Task: estimate the HSEsol result for NaSrP (space group P-62m).
Answer: unit cell volume (9 atoms) 221.9 Å³

Task: estimate the GFN1-xTB (tight binding) result for Zr2CuSe4 (zirconium copper selenide) (space group #227).
Answer: unit cell volume (Z = 8) 1304 Å³

Task: estimate the r2SCAN result for intermetallic La2Ni2Cd3 (space group #65).
Answer: unit cell volume (Z = 2) 317.1 Å³ and volume per atom 22.65 Å³

Q: What does r2SCAN give for SnGeO4 (space group Cmmm)?
A: The unit cell volume is 128.4 Å³, the number of formula units Z is 2 and the volume per atom is 10.70 Å³.

Task: estimate the MACE-MPA-0 (machine-learned potential) result for LaScTa2O8 (space group Cm).
Answer: unit cell volume (Z = 2) 333.4 Å³

Task: estimate the r2SCAN+rVV10 result for Ba5In4Bi5 (space group P4nc).
Answer: unit cell volume (28 atoms) 1018 Å³

Task: estimate the PET-MAD-S 1.6 (machine-learned potential) result for wurtzite indium(III) arsenide.
Answer: unit cell volume (4 atoms) 113.7 Å³

Task: estimate the r2SCAN result for GeAs (space group I4mm).
Answer: unit cell volume (4 atoms) 81.49 Å³ and volume per atom 20.37 Å³

Q: What does r2SCAN give for intermetallic YAu4Ag2 (space group #139)?
A: The unit cell volume (14 atoms) is 270.8 Å³.

Q: What does optPBE-vdW give for MgCdHg3O5 (magnesium cadmium mercury oxide) (space group #8)?
A: The unit cell volume is 280.5 Å³ and the number of formula units Z is 2.

Task: estimate the r2SCAN+rVV10 result for MnMo3Sb4O4F36 (space group #1).
Answer: unit cell volume 670.1 Å³, number of atoms in the cell 48 and volume per atom 13.96 Å³

Q: What does r2SCAN give for NaCu3O4 (sodium copper oxide) (space group #223)?
A: The unit cell volume (16 atoms) is 157.8 Å³.

Q: What does r2SCAN+rVV10 give for GeIBr (space group #156)?
A: The unit cell volume is 96.51 Å³ and the number of atoms in the cell is 3.

Q: What does rVV10 give for C3NH5Br (space group #2)?
A: The unit cell volume (20 atoms) is 213.7 Å³.

Task: estimate the r2SCAN result for IrGaGe (iridium gallium germanide) (space group #12).
Answer: unit cell volume (Z = 4) 194.2 Å³

Q: What does r2SCAN give for Ga6P5As (space group #5)?
A: The unit cell volume is 495.3 Å³, the number of formula units Z is 2 and the volume per atom is 20.64 Å³.

Q: What does rigid-ion Morse (force field) give for SiGeO4 (space group #109)?
A: The unit cell volume is 213.5 Å³, the number of atoms in the cell is 24 and the volume per atom is 8.895 Å³.

Q: What does r2SCAN+rVV10 give for TiP3N6 (space group #1)?
A: The unit cell volume (80 atoms) is 872.0 Å³ and the volume per atom is 10.90 Å³.

Task: estimate the PBEsol result for intermetallic Ti2Pt2Co3Cu (space group #6).
Answer: unit cell volume (Z = 1) 101.5 Å³

Q: What does HSE06 give for Nb2Ni (space group I4/mcm)?
A: The unit cell volume is 185.0 Å³ and the number of formula units Z is 4.

Task: estimate the PBE result for intermetallic U2CoNiSn2 (space group #115).
Answer: unit cell volume 128.9 Å³ and number of formula units Z 1

Q: What does PET-OMat-S (machine-learned potential) give for Zn2LaTaN4 (space group I-4m2)?
A: The unit cell volume (Z = 2) is 215.7 Å³.

Task: estimate the r2SCAN+rVV10 result for NaHgAs (sodium mercury arsenide) (space group #70).
Answer: unit cell volume (Z = 16) 1327 Å³

Q: What does LDA give for Ti2PdNiZn2In2 (space group P-4m2)?
A: The unit cell volume (Z = 1) is 119.7 Å³.